First-principles data

r2SCAN+U gives Mn2Mg11O13 (space group Immm, No. 71) a bulk modulus divided by modulus of rigidity of 1.38, a speed of longitudinal sound waves of 9.13 km/s, a shear-wave speed cs of 5.55 km/s, a Debye sound velocity vD of 6.13 km/s, a Debye temperature (ΘD) of 859 K and a κ_min of 2.5 W/(m K).
r2SCAN gives Ba12Au6In (space group Im-3) (remark: metallic, and in good metals electrons carry most of the heat) a bulk modulus divided by modulus of rigidity of 2.10, a speed of longitudinal sound waves of 2.05 km/s, a shear-wave speed cs of 1.10 km/s, a Debye sound velocity vD of 1.23 km/s, a Debye temperature (ΘD) of 106 K and a κ_min of 0.20 W/(m K).
r2SCAN+rVV10 gives ZnO2F2 (space group P2/c, No. 13) a bulk modulus divided by modulus of rigidity of 2.22, a speed of longitudinal sound waves of 3.50 km/s, a shear-wave speed cs of 1.86 km/s, a Debye sound velocity vD of 2.08 km/s, a Debye temperature (ΘD) of 261 K and a κ_min of 0.71 W/(m K).
r2SCAN predicts that In2AuHf (space group P4/mmm, No. 123) (remark: metallic, and in good metals electrons carry most of the heat) has a bulk modulus divided by modulus of rigidity of 2.55, a speed of longitudinal sound waves of 3.71 km/s, a shear-wave speed cs of 1.88 km/s, a Debye sound velocity vD of 2.11 km/s, a Debye temperature (ΘD) of 231 K and a κ_min of 0.56 W/(m K).
r2SCAN predicts that TcBa2NaH6 (space group Fm-3m, No. 225) has a bulk modulus divided by modulus of rigidity of 1.68, a speed of longitudinal sound waves of 4.40 km/s, a shear-wave speed cs of 2.54 km/s, a Debye sound velocity vD of 2.82 km/s, a Debye temperature (ΘD) of 351 K and a κ_min of 0.92 W/(m K).
r2SCAN+U gives γ-cobalt metavanadate (space group P-1, No. 2) a bulk modulus divided by modulus of rigidity of 1.81, a speed of longitudinal sound waves of 6.36 km/s, a shear-wave speed cs of 3.59 km/s, a Debye sound velocity vD of 3.99 km/s, a Debye temperature (ΘD) of 533 K and a κ_min of 1.5 W/(m K).
r2SCAN gives BaBe2B2O6 (space group Fddd, No. 70) a bulk modulus divided by modulus of rigidity of 2.38, a speed of longitudinal sound waves of 6.25 km/s, a shear-wave speed cs of 3.25 km/s, a Debye sound velocity vD of 3.63 km/s, a Debye temperature (ΘD) of 488 K and a κ_min of 1.4 W/(m K).
r2SCAN predicts that VNbSi4 (space group P2, No. 3) (remark: metallic, and in good metals electrons carry most of the heat) has a bulk modulus divided by modulus of rigidity of 1.20, a speed of longitudinal sound waves of 8.62 km/s, a shear-wave speed cs of 5.41 km/s, a Debye sound velocity vD of 5.96 km/s, a Debye temperature (ΘD) of 743 K and a κ_min of 1.9 W/(m K).
r2SCAN+rVV10 predicts that ThSe2Br2 (space group C2/m, No. 12) has a bulk modulus divided by modulus of rigidity of 1.96, a speed of longitudinal sound waves of 2.33 km/s, a shear-wave speed cs of 1.29 km/s, a Debye sound velocity vD of 1.43 km/s, a Debye temperature (ΘD) of 134 K and a κ_min of 0.27 W/(m K).
r2SCAN predicts that V3GaAl (space group C2/m) (remark: metallic, and in good metals electrons carry most of the heat) has a bulk modulus divided by modulus of rigidity of 1.49, a speed of longitudinal sound waves of 6.24 km/s, a shear-wave speed cs of 3.71 km/s, a Debye sound velocity vD of 4.11 km/s, a Debye temperature (ΘD) of 503 K and a κ_min of 1.3 W/(m K).
r2SCAN gives Ga3Rh2NiSc3 (space group P-62m, No. 189) (remark: metallic, and in good metals electrons carry most of the heat) a bulk modulus divided by modulus of rigidity of 4.08, a speed of longitudinal sound waves of 4.97 km/s, a shear-wave speed cs of 2.14 km/s, a Debye sound velocity vD of 2.41 km/s, a Debye temperature (ΘD) of 284 K and a κ_min of 0.80 W/(m K).
r2SCAN predicts that AlBiSbO6 (space group P-31c, No. 163) (remark: metallic, and in good metals electrons carry most of the heat) has a bulk modulus divided by modulus of rigidity of 1.82, a speed of longitudinal sound waves of 6.34 km/s, a shear-wave speed cs of 3.57 km/s, a Debye sound velocity vD of 3.97 km/s, a Debye temperature (ΘD) of 517 K and a κ_min of 1.4 W/(m K).